First-principles data

* Ba2RuO2Se2 in C2/m, T = 600 K: r2SCAN meta-GGA median group velocity of heat-carrying phonons along the direction of lowest thermal conductivity 1.4 km s⁻¹, median phonon lifetime (heat-carrying modes, minimum-κ direction) 16 ps
* LaTa3O9 in Pnma, at 300 K: r2SCAN meta-GGA median group velocity of heat-carrying phonons along the direction of highest thermal conductivity 2.4 km s⁻¹
* BiAuO3 in Pbcm, T = 300 K: r2SCAN meta-GGA median group velocity of heat-carrying phonons along the direction of lowest thermal conductivity 1.2 km s⁻¹, median phonon lifetime (heat-carrying modes, minimum-κ direction) 4.4 ps
* Sm2Ta2O7Cl2 in C2/m, T = 600 K: r2SCAN meta-GGA median group velocity of heat-carrying phonons along the direction of highest thermal conductivity 2.4 km s⁻¹, median lifetime of phonons carrying heat along the best-conducting direction 2.5 ps
* InCrVF6 in P312, T = 300 K: r²SCAN+U median group velocity of heat-carrying phonons along the direction of lowest thermal conductivity 1.1 km s⁻¹, median phonon lifetime (heat-carrying modes, minimum-κ direction) 3.7 ps
* AgPdF3 in P21/m, T = 300 K: r2SCAN meta-GGA median group velocity of heat-carrying phonons along the direction of lowest thermal conductivity 1.0 km s⁻¹, median phonon lifetime (heat-carrying modes, minimum-κ direction) 3.3 ps
* ThNCl in P4/nmm, T = 600 K: r2SCAN meta-GGA median group velocity of heat-carrying phonons along the direction of lowest thermal conductivity 1.6 km s⁻¹, median phonon lifetime (heat-carrying modes, minimum-κ direction) 7.6 ps
* CsB3O5 in P212121, T = 300 K: r2SCAN meta-GGA median speed of heat-carrying phonons 1.9 km s⁻¹
* SmMnSbO in P4/nmm, T = 600 K: r2SCAN meta-GGA median group velocity of heat-carrying phonons along the direction of lowest thermal conductivity 1.5 km s⁻¹, median phonon lifetime (heat-carrying modes, minimum-κ direction) 21 ps
* Gd2NBr3 in P-1, T = 300 K: r²SCAN+rVV10 median group velocity of heat-carrying phonons along the direction of highest thermal conductivity 1.6 km s⁻¹, median lifetime of phonons carrying heat along the best-conducting direction 3.4 ps
* ScSbO4 in Cmmm, at 300 K: r2SCAN meta-GGA median group velocity of heat-carrying phonons along the direction of highest thermal conductivity 3.8 km s⁻¹, median lifetime of phonons carrying heat along the best-conducting direction 10 ps
* InRhF6 in C2/m, at 300 K: r²SCAN+rVV10 median group velocity of heat-carrying phonons along the direction of highest thermal conductivity 3.2 km s⁻¹, median lifetime of phonons carrying heat along the best-conducting direction 1.6 ps
* VMo3Se8 in P-6m2, T = 300 K: r²SCAN+rVV10 median group velocity of heat-carrying phonons along the direction of highest thermal conductivity 2.5 km s⁻¹, median lifetime of phonons carrying heat along the best-conducting direction 26 ps
* LaCo3O6 in C2/m, T = 600 K: r²SCAN+U median group velocity of heat-carrying phonons along the direction of highest thermal conductivity 3.4 km s⁻¹, median lifetime of phonons carrying heat along the best-conducting direction 3.1 ps
* LaMg2NbN4 in Pmn21, T = 600 K: r2SCAN meta-GGA median group velocity of heat-carrying phonons along the direction of highest thermal conductivity 2.8 km s⁻¹, median lifetime of phonons carrying heat along the best-conducting direction 13 ps
* InGaCrF6 in C2, T = 300 K: r²SCAN+U median group velocity of heat-carrying phonons along the direction of highest thermal conductivity 1.3 km s⁻¹, median lifetime of phonons carrying heat along the best-conducting direction 1.4 ps